[r2SCAN] Sc-Ni-Ag compound ScNi4Ag (F-43m, cubic): total magnetic moment = 1.28 μB/formula unit
[r²SCAN+U] Zn2FeScO5 (zinc iron scandium oxide) (Pm, monoclinic): total magnetic moment per formula unit = 0.00 Bohr magnetons
[r²SCAN+rVV10] Ta2S (tantalum sulfide) (P4/mmm, tetragonal): magnetic moment = 0.00 μB/formula unit
[r2SCAN] Hf-Au-Sn compound Hf3Au4Sn4 (I-42m, tetragonal): magnetic moment = 0.00 μB per formula unit
[HSE06] wurtzite gallium mononitride: magnetic moment = 0.00 μB per formula unit
[r2SCAN] LiAuGa2O4 (P-3m1): magnetic moment = 0.00 μB/formula unit
[r²SCAN+rVV10] Au5Ga4Sb3 (R-3m): net magnetic moment = 0.00 μB per formula unit
[r2SCAN] Ba6ZrO8 (barium zirconium oxide) (I4/mmm, tetragonal): net moment per formula unit = 0.00 μB
[r2SCAN] NaTa2Mo2C4F (P4/nmm, tetragonal): magnetic moment per formula unit = 0.00 μB
[r²SCAN+rVV10] RbCuBr2 (C2/c): magnetic moment = 0.00 μB per formula unit
[r2SCAN] NZP-type SrZr4(PO4)6: net moment = 0.00 μB/formula unit
[PBEsol+SOC] Mn-Cu-Zn compound MnCuZn6 (P4/mmm, tetragonal): net moment = 3.04 μB/formula unit
[r2SCAN] WSi12P6 (R-3, rhombohedral): net magnetic moment = 0.32 μB/formula unit
[HSE06] Sr2PtCo3 (R-3m) (remark: another spin order may be lower): magnetic moment = 5.11 μB/formula unit
[PBE] SrIrP (strontium iridium phosphide) (P2_13, cubic): total spin moment = 0.00 μB per formula unit
[r2SCAN] MgCdZn2S4 (magnesium cadmium zinc sulfide) (I-4, tetragonal): total magnetic moment per formula unit = 0.00 μB
[HSE06] RbNiInCl6 (rubidium nickel indium chloride) (P312, trigonal): magnetic moment = 2.00 μB/formula unit
[r²SCANh] SrMn2As2 (strontium manganese arsenide) (I4/mmm, tetragonal): net moment per formula unit = 0.00 μB
[r2SCAN] Th3C2As (P63/mmc): total spin moment per formula unit = 0.00 μB
[r2SCAN] B20 CoSi (P213): total magnetic moment per formula unit = 0.00 Bohr magnetons
[PBEsol+SOC] Fe-Ga compound FeGa (Pm-3m, cubic): net moment = 0.76 μB/formula unit
[PBEsol] Fe-Ni compound Fe3Ni2 (P4/mmm, tetragonal): total spin moment per formula unit = 8.45 μB
[r2SCAN] ZnTa2N4 (zinc tantalum nitride) (Ima2, orthorhombic): total spin moment = 0.00 μB/formula unit
[r2SCAN] Hg2GeO4 (C2/c): magnetic moment per formula unit = 0.00 μB
[HISS] Fe-Mo-Co compound FeMoCo16 (C2/m, monoclinic) (remark: another spin order may be lower): magnetic moment per formula unit = 33.92 μB
[r2SCAN] CaAg6Mg2Ge4O12 (C2/m, monoclinic): magnetic moment = 0.00 μB per formula unit
[HSE06] ZrSnN2 (zirconium tin nitride) (R3m, rhombohedral): magnetic moment per formula unit = 0.00 μB
[r2SCAN] TlOF (P-43m): magnetic moment = 0.00 μB per formula unit
[r²SCAN+U] CaNiTi(PO4)3 (R3c, rhombohedral): magnetic moment = 1.00 μB/formula unit
[r²SCAN+rVV10] RbSc12In11Ta4Se36 (P-6m2, hexagonal): total spin moment = 0.00 μB/formula unit
[AM05+SOC] Mn2Co3Ge (manganese cobalt germanide) (P-3m1, trigonal): magnetic moment = 9.00 μB/formula unit
[HSE06] boric oxide (B2O3) (I2_13, cubic): total magnetic moment per formula unit = 0.00 μB